First-principles data

1. C₂H₇N₁₁ in #2: HSE computed minimum direct energy gap 4.74 eV, bandgap calculated with spin–orbit coupling (SOC) 4.74 eV
2. ZnTi(SO₄)₃ in #161, free holes: HSE06 + spin-orbit coupling (remark: The holes are so heavy that they may hop rather than move in bands, which the calculation assumes) absolute Seebeck coefficient S(T = 600 K) at doping level N = 1e+18 cm⁻³ 858 μV/K, absolute Seebeck coefficient S(T = 600 K) at doping level N = 1e+19 cm⁻³ 659 μV/K, absolute Seebeck coefficient S(T = 600 K) at doping level N = 1e+20 cm⁻³ 461 μV/K, absolute Seebeck coefficient S(T = 600 K) at doping level N = 1e+21 cm⁻³ 262 μV/K
3. BaAgAl in #14: r²SCAN Al-site Vzz 1.77 ×10²¹ V/m², asymmetry parameter of the electric field gradient at Al 0.90, magnitude of the Al quadrupole coupling constant 6.26 MHz, frequency of the uppermost Al NQR line 1.68 MHz
4. Sc5TiCu4 in P4/mmm: r²SCAN formation energy per atom -0.19 eV per atom
5. Co₂PtNiAlSi in #24, (100) biaxial strain, ε = -1%: r²SCAN lowest q = 0 optical phonon frequency ν_opt (minus sign if imaginary) 94.12 cm⁻¹
6. Ca₄ZnGa₃ in #25: r²SCAN formation energy per atom -0.46 eV per atom
7. Sn2GeF6 in P-1: r²SCAN electronic band gap at the r2SCAN level without SOC 3.74 eV
8. Ti₈NiHg₃ in #123, constrained to the Ti₈NiZn₃ lattice: HISS computed band gap 0.00 eV
9. Na₄Y₃NpTe₈ in #166: r2SCAN+rVV10 energy above hull (E_hull) 1 meV atom⁻¹, cohesive energy (E_coh) 4.17 eV per atom, mass density 5.32 g cm⁻³, E_form (SOC) -1.485 eV per atom
10. Sc₈Fe₃Ru₄ in #221, u: 6.5, double counting: fixed, bands: r2scan, kelvin: 600: r2SCAN+DMFT at 600 K with U = 6.5 eV and a fixed double counting smaller of the magnetic-ion shares of the valence and conduction band edge states in DMFT, taken as 0 when no gap exists or a wide band sets it 0.00 %
11. MgSnAsP in #24, phosphorus-on-arsenic antisite defect (P(As)), at the chemical potential limit most favorable to the defect: r2SCAN+rVV10 with HSE06 band edges defect formation energy ΔHD,q (q = +2, EF = EV) 0.74 eV, defect formation energy ΔHD,q (q = 0, EF = EV) 0.05 eV, defect formation energy ΔHD,q (q = -1, EF = EV) 2.47 eV
12. BaGeO₃ in #15: r²SCAN CBM effective mass 0.45 m₀
13. MgPt₂Au in #123: r²SCAN Mg-site Vzz -0.53 ×10²¹ V/m², asymmetry parameter of the electric field gradient at Mg 0.00, magnitude of the Mg quadrupole coupling constant 2.53 MHz, frequency of the uppermost Mg NQR line 0.759 MHz
14. YIn₃S₆ in #11, sulfur vacancy defect (Vac(S)), 2e (0.1, 0.25, 0.45): HSE (remark: further charges may be stable) ε(2+/0) − Ev 1.30 eV, Ec − ε(2+/0) 0.67 eV
15. Cs₂HgSe₂ in #55: r2SCAN+rVV10 (remark: without LO-TO splitting) highest-frequency Γ mode without LO–TO splitting 259 cm⁻¹
16. InGa3AlP5 in R3m: GGA-PBEsol (remark: doubtful) ε(0) 12.6
17. AsSeCl in #156: rVV10 CBM effective mass 0.30 m₀
18. FeBi₂ in #58: GGA-PBEsol (remark: doubtful: it relaxed to a cell whose proportions differ from the given one's by over 8%) volume 22.6 A^3/atom
19. GeSi₁₅ in #1: r²SCAN hole mass mh at 12 degrees from [1−1−1] 0.31 m₀, hole mass mh at 19 degrees from [110] 0.32 m₀, hole mass mh at 15 degrees from [101] 0.33 m₀
20. InGa₅TeSe₅ in #8, 2D sheet, 1L nanosheet: HSE06+D3 (remark: doubtful) surface ionization potential (IP) 6.13 eV
21. C₁₄H₁₃F₃O₅ in #2: r2SCAN+rVV10 hole eff. mass (10° from a) 8.2 m₀, mh* (18° from b) 17 m₀
22. LiSmCu₂P₂ in #164, neutral copper vacancy defect (Vac(Cu)), under copper-rich conditions: r²SCAN ΔEf 0.25 eV
23. SrCu₂O₂ in #141: r²SCAN stiffness coefficient c11 111 GPa, stiffness coefficient c12 40.2 GPa, stiffness coefficient c13 75.5 GPa, stiffness coefficient c33 213 GPa, stiffness coefficient c44 25.7 GPa, stiffness coefficient c66 21.5 GPa
24. (210) cubic CaTiO₃ surface in #221, outermost layer CaO, subsurface TiO₂, from the bulk band edges: r²SCAN surface ionization potential (IP) 4.96 eV
25. Ca₃SnBi₄ in #31: r2SCAN+rVV10 shortest Sn–Bi bond length 3.01 Å, shortest Ca–Sn bond length 3.22 Å, shortest Ca–Bi bond length 3.26 Å
26. Ga4SnS7 in Pc, Ga vacancy, site 2a at 0.5 0.07 0.0: r2SCAN with HSE06 band edges (remark: further charges may be stable) PL band width W(300 K) for electron capture by the -2 state 0.42 eV
27. GdZnGa in P63/mmc, (10-12) surface, ending in ZnGa over 2 Gd: r²SCAN surface energy γ 1.16 J m⁻²
28. Ca5Ga2As6 in Pbam, C on As's site, site 4g at 0.16 0.82 0, in the growth that favours it most: r2SCAN with HSE06 band edges (remark: further charges may be stable) formation energy (EF = Eg/2) 3.18 eV
29. SrHfₓZr₁₋ₓO₃ (x = 0.75) in #140, chemically disordered alloy: r²SCAN (remark: The cell didn't keep the structure that is given, since the atoms of one kind of site moved 0.34 Å together, so its values are those of a distorted form) avg. interatomic distance for bonded Hf–O pairs 2.08 Å, avg. interatomic distance for bonded Zr–O pairs 2.09 Å
30. EuCuIn4 in Cmcm, (112) surface, ending in In over Cu: r²SCAN azimuthally averaged tensile surface stress 1.2 N/m
31. Ta₂GeC in #194: WC electronic density of states near the Fermi level (within about 0.2 eV) 0.303 states/eV per atom
32. MgCdZn4S6 in Cm: HSE computed minimum direct band gap 3.261 eV